Calculated properties

* Ru2EuSi2 (space group I4/mmm, tetragonal): DFT (r2SCAN) vib. free energy (50 K) 42 meV atom⁻¹, vib. free energy (100 K) 39 meV atom⁻¹, vib. free energy (200 K) 25 meV atom⁻¹, vib. free energy (298 K) 0.0 meV atom⁻¹, vib. free energy (600 K) -115 meV atom⁻¹, vib. free energy (1000 K) -327 meV atom⁻¹
* ThHg2 (space group P63/mmc): DFT (r2SCAN) Bader volume averaged over Th sites 24.7 Å³, Bader volume averaged over Hg sites 26.4 Å³
* InSc3O6 (space group R3, rhombohedral): TM (remark: doubtful) orientationally averaged effective hole mass (harmonic average) 2.353 m0
* Ba2PdCu (space group R3m): r2SCAN+rVV10 exfoliation energy 35.6 meV/Å^2, E_exf 155 meV atom⁻¹, single-layer electronic density of states at the Fermi energy 0.70 per eV per atom, work function of the layer 2.67 eV, net magnetic moment of the monolayer 0.73 μB per formula unit
* SnAu6In2Sr4Ge7 (space group I-42m, tetragonal): optPBE-vdW average volume per atom 24 Å³ per atom
* mullite-type Mn2BiO5, temperature: 300 K: r2SCAN+U force from third-order IFCs as % of that from second-order IFCs at classical thermal displacements 14, 4ph percentage of the scattering rate of heat-carrying modes 6, wave-like tunneling share of κ_L in percent 9
* VCaSi2O6 (space group C2/c, monoclinic): r2SCAN+U rms vibrational amplitude of calcium along a single axis at T = 298 K 0.086 Å, rms vibrational amplitude of vanadium along a single axis at T = 298 K 0.064 Å, rms vibrational amplitude of silicon along a single axis at T = 298 K 0.062 Å, rms vibrational amplitude of oxygen along a single axis at T = 298 K 0.080 Å
* Mg2Ge2P3As (space group Pm, monoclinic), ε_[001] = -1%, uniaxial: r2SCAN0 average volume per atom 22 Å³ per atom
* Cs5CrCl8 (space group Cmmm): hybrid DFT (HSE06) largest sphere-integrated Cr moment magnitude 2.79 μB
* HgAg2GeSeS3 (space group Cm, monoclinic): DFT (r2SCAN) ρ_calc 5.77 g/cm^3, E_hull (compound itself excluded from the hull) 14 meV atom⁻¹, crystal binding energy relative to isolated atoms 2.96 eV per atom
* Ag2GeTe2Se(100) surface (space group Cmc21, orthorhombic): r2SCAN+rVV10 surface ionization energy 5.1 eV
* HgCdTe2(001) [zincblende (100)]/CdZnTe2(001) [zincblende (100)] stack, coincidence cell 2: r2SCAN+rVV10 work of separation 1.50 J m⁻², shortest interatomic distance across the interface 2.65 Å, potential step due to the interface dipole -0.05 eV
* MgY4Se7 (space group Cm): DFT (r2SCAN) lowest zone-center optical phonon frequency (negative if imaginary) 23.50 cm^-1, mean electronic dielectric constant ε_∞ 7.175, long-wavelength index of refraction (isotropic average) 2.679
* RuCoTiSc (space group P4mm, tetragonal): DFT (r2SCAN) Co quadrupolar asymmetry parameter η_Q 0.00, Co quadrupolar coupling magnitude 16.8 MHz, max. NQR freq. (Co) 3.60 MHz, electric field gradient V_zz at Ru 2.67 ×10²¹ V/m², Ru quadrupolar asymmetry parameter η_Q 0.00, Ru quadrupolar coupling magnitude 29.7 MHz
* VBi2Na3Se6 (space group C2/m, monoclinic): r2SCAN+rVV10 valence band effective density of states N_v at room temperature 2.4e+19 per cm³, VB1–VB2 splitting in the spin channel of the VBM 0.29 eV, E_VBM − E_VBM(opposite spin) 0.33 eV
* C5H8N4OS (space group P21/c, monoclinic): r2SCAN+rVV10 shifted to the HSE06 gap static refractive index n(0) 1.76, clamped-ion dielectric permittivity ε(∞) 3.10, RI at 589 nm 1.80, static electronic birefringence 0.233, birefringence (λ = 589 nm) 0.255, Abbe value 27